Simulation summary

With r2SCAN, we obtain for SrTa2O6 (space group P4/mmm) (+2% biaxial strain in the (001) plane) a median energy of the optical transitions of 6.763 eV, an energy relative to the unstrained cell of 14.65 meV/atom and a mean in-plane stress, positive in tension of 8.536 GPa.